First-principles data

crystal & symmetry & experiment & method & result \\
\hline
MnCr2Se2S2 & F-43m & - & hybrid DFT (HSE06) & optical permittivity ε_opt 8.12; refraction index 2.85; refractive index anisotropy (Δn) 0.000; reflectivity below the band gap 0.231; optical polarizability 23.5 Å³ per formula unit \\
MgCdTe₂ & I4̄2d & - & hybrid DFT (HSE06) & optical permittivity ε_opt 5.87; refraction index 2.42; refractive index anisotropy (Δn) 0.003; reflectivity below the band gap 0.173; optical polarizability 20.1 Å³ per formula unit \\
KZrF₅ & P1̄ & - & PBE0 & optical permittivity ε_opt 2.24; lowest optical phonon frequency at Γ 43 cm⁻¹; highest Γ-point phonon frequency including LO–TO splitting 635 cm⁻¹ \\
α-BBO (barium borate) & - & refractive index = 1.551 (α, single crystal, at 589.3 nm, along c), size of the birefringence = 0.15 (α, single crystal, at 266 nm) & DFT (r2SCAN) & optical permittivity ε_opt 2.62; ionic dielectric constant 4.32; refraction index 1.62; refractive index anisotropy (Δn) 0.119; reflectivity below the band gap 0.056; optical polarizability 8.35 Å³ per formula unit \\
BaSr₂Te₃ & Immm & - & hybrid DFT (HSE06) & optical permittivity ε_opt 5.29; refraction index 2.30; refractive index anisotropy (Δn) 0.003; reflectivity below the band gap 0.155; optical polarizability 33.0 Å³ per formula unit \\
MgCd₇Te₈ & F4̄3m & - & r2SCAN and r2SCAN+rVV10 & optical permittivity ε_opt 7.08; ionic dielectric constant 2.87; refraction index 2.66; refractive index anisotropy (Δn) 0.000; reflectivity below the band gap 0.206; optical polarizability 88.1 Å³ per formula unit \\
YScGe₂O₇ & C2 & - & hybrid DFT (HSE06) & optical permittivity ε_opt 3.29; refraction index 1.81; refractive index anisotropy (Δn) 0.040; reflectivity below the band gap 0.084; optical polarizability 14.9 Å³ per formula unit \\
ilmenite-type NiMnO3 & R-3 & - & PBEsol+U & optical permittivity ε_opt 7.41; ionic dielectric constant 5.49; refraction index 2.72; refractive index anisotropy (Δn) 0.167; reflectivity below the band gap 0.214; optical polarizability 7.73 Å³ per formula unit \\
Ca4Mn3O3(BO3)3(CO3) & P63 & refractive index = 1.81 (gaudefroyite, at 589 nm, in the basal plane) & r2SCAN+U and HSE06 & optical permittivity ε_opt 3.40; ionic dielectric constant 6.30; refraction index 1.84; refractive index anisotropy (Δn) 0.091; reflectivity below the band gap 0.088; optical polarizability 30.5 Å³ per formula unit \\
Mg₁₄ZnFeO₁₆ & Pmmm & - & hybrid DFT (HSE06) & optical permittivity ε_opt 3.17; refraction index 1.78; refractive index anisotropy (Δn) 0.014; reflectivity below the band gap 0.079; optical polarizability 30.1 Å³ per formula unit \\
CrMo2S4 & C2/c & - & hybrid DFT (HSE06) & optical permittivity ε_opt 15.3; refraction index 3.91; refractive index anisotropy (Δn) 1.013; reflectivity below the band gap 0.351; optical polarizability 23.0 Å³ per formula unit \\
K₂SiAs₂ & Ibam & - & r2SCAN and r2SCAN+rVV10 & optical permittivity ε_opt 5.62; ionic dielectric constant 3.70; refraction index 2.37; refractive index anisotropy (Δn) 0.584; reflectivity below the band gap 0.165; optical polarizability 21.0 Å³ per formula unit \\
ilmenite nickel(II) titanate & R3̄ & - & hybrid DFT (HSE06) & optical permittivity ε_opt 5.14; refraction index 2.27; refractive index anisotropy (Δn) 0.151; reflectivity below the band gap 0.150; optical polarizability 7.01 Å³ per formula unit \\
C₆H₄Cl₂N₂NiS & Pmma & - & r2SCAN+rVV10 and HSE06 & optical permittivity ε_opt 3.37; ionic dielectric constant 0.87; refraction index 1.84; refractive index anisotropy (Δn) 0.267; reflectivity below the band gap 0.087; optical polarizability 20.4 Å³ per formula unit \\
MgZnIn₂F₆ & Fm3̄m & - & DFT (r2SCAN) & optical permittivity ε_opt 3.66; refraction index 1.91; refractive index anisotropy (Δn) 0.000; reflectivity below the band gap 0.098; optical polarizability 15.4 Å³ per formula unit; largest ωLO among the polar modes 449 cm⁻¹ \\
KLaSi(CN₂)₄ & P2₁2₁2 & - & DFT (r2SCAN) & optical permittivity ε_opt 3.05; ionic dielectric constant 4.00; refraction index 1.75; refractive index anisotropy (Δn) 0.340; reflectivity below the band gap 0.074; optical polarizability 24.1 Å³ per formula unit \\
Ca₃Cu₂O₄Br₂ & I4/mmm & - & r2SCAN+rVV10 and HSE06 & optical permittivity ε_opt 4.21; ionic dielectric constant 5.66; refraction index 2.05; refractive index anisotropy (Δn) 0.200; reflectivity below the band gap 0.119; optical polarizability 21.3 Å³ per formula unit \\
K2Se3 & Cmc21 & - & r2SCAN and r2SCAN+rVV10 & optical permittivity ε_opt 5.76; ionic dielectric constant 2.83; refraction index 2.40; refractive index anisotropy (Δn) 0.917; reflectivity below the band gap 0.170; optical polarizability 21.9 Å³ per formula unit \\
tusionite (MnSn(BO₃)₂) & - & refractive index = 1.854 (tusionite, at 589 nm) & hybrid DFT (HSE06) & optical permittivity ε_opt 3.30; refraction index 1.82; refractive index anisotropy (Δn) 0.109; reflectivity below the band gap 0.084; optical polarizability 10.5 Å³ per formula unit \\
cuprous sulfate & C2/c & - & DFT (r2SCAN) & optical permittivity ε_opt 3.26; ionic dielectric constant 3.36; refraction index 1.81; refractive index anisotropy (Δn) 0.070; reflectivity below the band gap 0.083; optical polarizability 9.32 Å³ per formula unit \\
CaScF5 & C2/c & - & DFT (r2SCAN) & optical permittivity ε_opt 2.11; ionic dielectric constant 5.82; refraction index 1.45; refractive index anisotropy (Δn) 0.039; reflectivity below the band gap 0.034; optical polarizability 6.95 Å³ per formula unit \\
Ba3GaS4Cl & Pnma & - & hybrid DFT (HSE06) & optical permittivity ε_opt 4.39; refraction index 2.09; refractive index anisotropy (Δn) 0.048; reflectivity below the band gap 0.125; optical polarizability 31.2 Å³ per formula unit \\
silver aluminium selenide & P4̄m2 & AgAlSe2 (chalcopyrite, I-42d): refractive index = 2.47 & r2SCAN and r2SCAN+rVV10 & optical permittivity ε_opt 6.13; ionic dielectric constant 2.14; refraction index 2.48; refractive index anisotropy (Δn) 0.110; reflectivity below the band gap 0.180; optical polarizability 14.6 Å³ per formula unit \\
AuRhO₂ & P6₃/mmc & - & DFT (r2SCAN) & optical permittivity ε_opt 12.0; ionic dielectric constant 1.51; refraction index 3.47; refractive index anisotropy (Δn) 0.338; reflectivity below the band gap 0.305; optical polarizability 9.53 Å³ per formula unit \\